Task: estimate the GGA-PBE result for monoclinic RuOsP4 (space group P2_1/c).
Answer: cell volume (Z = 2) 179.9 Å³